Computed values

Calculations on MgAgAl4 [C2/m] with DFT-r2SCAN yield a volume of the unit cell of 205.1 Å³ and a number of atoms in the cell of 12. With LDA+U, we obtain for CdZn3STe3 [Amm2] a volume of the unit cell of 415.4 Å³ and a number of formula units Z of 2. With SevenNet-0 (machine-learned potential), we obtain for ScAgGa [Immm] a volume of the unit cell (12 atoms) of 227.3 Å³. With DFT-r2SCAN, we obtain for NiAg40Au15 [P1] a volume of the unit cell of 966.6 Å³, a number of formula units Z of 1 and a volume per atom of 17.26 Å³. Calculations on KMgAs [P4/nmm] with DFT-r2SCAN yield a volume of the unit cell of 161.0 Å³ and a number of formula units Z of 2. Calculations on WRuSi [P-62m] with PET-OMat-S (machine-learned potential) yield a volume of the unit cell (9 atoms) of 127.4 Å³. With N12, we obtain for InAl3SbAs3 [P3m1] a volume of the unit cell (8 atoms) of 201.3 Å³ and a volume per atom of 25.16 Å³. Calculations on LaAu4In [F-43m] with DFT-HSE06 yield a volume of the unit cell (24 atoms) of 509.2 Å³. Calculations on Na4CuF5 [R-3m] with DFT-PBEsol yield a volume of the unit cell (hexagonal axes) of 392.4 Å³ and a number of formula units Z of 3. With r²SCAN+rVV10, we obtain for MgHgZn2S3Se [Cm] a volume of the unit cell of 358.2 Å³, a number of formula units Z of 2 and a volume per atom of 22.39 Å³. With CHGNet 0.3.0+D3(BJ) (machine-learned potential), we obtain for Sc3Ga3WO12 [R3] a volume of the unit cell (hexagonal axes, Z = 3) of 620.9 Å³ and a volume per atom of 10.89 Å³. Calculations on ZrNbC2 [P-3m1] with HSEsol yield a volume of the unit cell (12 atoms) of 140.8 Å³.